AgGeP$_{3}$Si (Cm) by HSE06 with spin–orbit coupling => thermopower S (undoped, best-conducting direction, 300 K) -120 μV K⁻¹, thermopower S (undoped, best-conducting direction, 600 K) -95 μV K⁻¹, thermopower S (undoped, best-conducting direction, 900 K) -87 μV K⁻¹, intrinsic thermopower along the second most conductive direction at 300 K -432 μV K⁻¹, intrinsic thermopower along the second most conductive direction at 600 K -237 μV K⁻¹, intrinsic thermopower along the second most conductive direction at 900 K -170 μV K⁻¹
OSc$_{2}$Se$_{2}$ (C2/m) by HSE06 with spin–orbit coupling => thermopower S (undoped, best-conducting direction, 900 K) 262 μV K⁻¹, intrinsic thermopower along the second most conductive direction at 900 K -461 μV K⁻¹, S (undoped, third-best conducting axis, 900 K) 664 μV K⁻¹
IrSbSe (Pca2$_{1}$) by HSE06 with spin–orbit coupling => undoped Seebeck coefficient at 900 K 47 μV K⁻¹
AsInPt$_{5}$ (P4/mmm) by r²SCAN with spin–orbit coupling (remark: The undoped crystal's own electrons and holes change the coefficient by 10 μV/K or more up to 10²⁰ per cm³ at 300 K, up to 10²¹ at 600 K and up to 10²¹ at 900 K, and the second set's often at heavier doping and lower temperature too. Those values, of which some even have their sign reversed, hang on the overlap, and on giving electrons and holes the same relaxation time. r2SCAN can close a real gap. HSE06 gives these bands no gap) => undoped Seebeck coefficient at 300 K -3 μV K⁻¹, undoped Seebeck coefficient at 600 K -5 μV K⁻¹, undoped Seebeck coefficient at 900 K -9 μV K⁻¹
Ag$_{3}$O$_{4}$Sb (P4$_{1}$22) by HSE06 with spin–orbit coupling => Seebeck coefficient S$_{a}$ of the undoped material at 600 K -681 μV K⁻¹, Seebeck coefficient S$_{a}$ of the undoped material at 900 K -494 μV K⁻¹, intrinsic c-axis thermopower at 600 K -777 μV K⁻¹, intrinsic c-axis thermopower at 900 K -549 μV K⁻¹
B$_{6}$CLi (Amm2) by r²SCAN with spin–orbit coupling => Seebeck coefficient S$_{a}$ of the undoped material at 900 K -393 μV K⁻¹, thermoelectric power of the undoped crystal parallel to the b axis at 900 K -492 μV K⁻¹, intrinsic c-axis thermopower at 900 K -91 μV K⁻¹
CdO (Fm-3m) by HSE06 with spin–orbit coupling => undoped Seebeck coefficient at 600 K -394 μV K⁻¹, undoped Seebeck coefficient at 900 K -227 μV K⁻¹
BaCu2SiS4 (I222) by r²SCAN with spin–orbit coupling => undoped Seebeck coefficient at 900 K -194 μV K⁻¹